Simulation summary

| compound | space group | theory | cell volume (hexagonal axes, Z = 3) [Å³] | volume per atom [Å³] |
|---|---|---|---|---|
| Pd3Tl2S2 | R-3m | r2SCAN | 424.6 | 20.22 |